Calculated properties

Compound & Symmetry & Method & Result \\
\hline
Co2FeGa & Fm-3m & DFT (r2SCAN) & unit cell volume 182.4 Å³; number of formula units Z 4 \\
Cd₂Mg₂S₃Se & No. 8 & DFT (r2SCAN) & unit cell volume 398.0 Å³; number of formula units Z 2 \\
AgGa₃Li₄Mg₈ & No. 221 & PET-MAD-S 1.6 (machine-learned potential) & unit cell volume (Z = 1) 287.8 Å³ \\
Pd (palladium) & - & DFT (r2SCAN) & unit cell volume (4 atoms) 59.93 Å³; volume per atom 14.98 Å³ \\
GaPrSi & No. 187 & DFT (r2SCAN) & unit cell volume 64.71 Å³; number of atoms in the cell 3 \\
Pb₃S₂Se₂Sn & No. 12 & DFT (r2SCAN) & unit cell volume (16 atoms) 439.8 Å³ \\
CaZrO₃ (calcium zirconate) & No. 62 & DFT-LDA & unit cell volume 248.5 Å³; number of formula units Z 4 \\
K2Ir2TeSe3 & Cm & DFT (PBEsol) & unit cell volume 380.8 Å³; number of formula units Z 2 \\
BaSSe₅Ta₂ & No. 8 & DFT (PBEsol) & unit cell volume 522.1 Å³; number of atoms in the cell 18 \\
LiHgBr3 & C2/m & HSE06+D3(BJ) & unit cell volume (20 atoms) 556.2 Å³ \\
AlHf₂NbO₈ & No. 82 & DFT (r2SCAN) & unit cell volume (24 atoms) 250.2 Å³; volume per atom 10.43 Å³ \\
K (potassium) & No. 229 & MACE-MPA-0 (machine-learned potential) & unit cell volume 149.6 Å³; number of atoms in the cell 2; volume per atom 74.81 Å³ \\